Computed values

Formula & Symmetry & System & Method & max. d_eff (phase-matched, λ = 532 nm) [pm/V] & NLO FOM d²/n³ (phase-matched, 532 nm) [pm²/V²] & Powder SHG coefficient at 532 nm [pm/V] & Second-order nonlinear coefficient d at 532 nm for identically polarised fields, maximised over direction [pm/V] \\
\hline
BeNO2P & No. 9 & wavelength: 532 & at 532 nm, r²SCAN carried to HSE06's gap by Miller's rule & 0.34 & 0.02 & 0.67 & 1.13 \\